Within DFT (r2SCAN), orthorhombic CaPt [Pnma, orthorhombic] is found to have a total magnetic moment per formula unit of 0.00 μB.

KIr2As2 [I4/mmm] was studied in DFT (r2SCAN), where its total magnetic moment per formula unit equals 0.00 μB.

CaZnSi2P4 [Pc] was studied in DFT (r2SCAN), where its total magnetic moment per formula unit equals 0.00 μB.

L12 NiPt3 [Pm-3m] was studied in DFT (PBEsol) (remark: other calculations of this phase find no net moment), where its total magnetic moment per formula unit equals 1.05 μB.

Within r2SCAN+rVV10, tetragonal Ag3SbSe4 [I-42m, tetragonal] is found to have a total magnetic moment per formula unit of 0.00 μB.

Within DFT (r2SCAN), hexagonal Ni6GaP2 [P-62m, hexagonal] is found to have a total magnetic moment per formula unit of 0.00 μB.

Li4CuAlSe4 [I222] was studied in r2SCANh, where its total magnetic moment per formula unit equals 0.00 μB.

cubic NiO was studied in DFT (LDA) (remark: doubtful), where its total magnetic moment per formula unit equals 0.27 μB.